Simulation summary

rhombohedral Tl₃AsSe₃ (space group R3m) by r²SCAN+rVV10 -> calculated spin-orbit-corrected direct band-gap energy 0.66 eV [experiment: band gap = 1.3 eV]
rhombohedral TiNb₃O₆ (space group R3̄), free carriers (electrons) by HSE06+SOC -> S (300 K, doping 1e+18 cm⁻³) -694 μV K⁻¹, S (300 K, doping 1e+19 cm⁻³) -496 μV K⁻¹, S (300 K, doping 1e+20 cm⁻³) -300 μV K⁻¹, S (300 K, doping 1e+21 cm⁻³) -119 μV K⁻¹
tetragonal HoFe₄Al₈ (space group I4/mmm) by r²SCAN -> bulk modulus K 120 GPa
cubic PtAsP (space group P2₁3) by r²SCAN -> mean atomic volume 16.8 Å³ per atom
orthorhombic Fe₂Rh₃Si (space group Cmmm) by r²SCAN -> Si-site Vzz -0.89 ×10²¹ V/m², Si quadrupolar asymmetry parameter ηQ 0.63
orthorhombic Pr₃OsO₇ (space group Cmcm) by r²SCAN shifted to the HSE06 gap -> n (E ∥ a, λ = 589 nm) 2.28, refractive index for 589 nm light polarised parallel to the b-axis 2.28, refractive index nc at 589 nm 2.46
rhombohedral Sb₂S₂Te (space group R3̄m), ε_biax = -1.5% in the (0001) plane by r²SCAN+D4 -> calculated smallest valence-to-conduction band gap at the same k-point 1.050 eV
ZrS3 (space group P21/m), +2% uniaxial strain along [100] by TASK -> calculated smallest valence-to-conduction band gap at the same k-point 1.913 eV [experiment: unstrained ZrS3 (ZrSe3 type, P21/m): smallest direct gap = 2.57 eV (single crystal, E perpendicular to b, optical absorption)]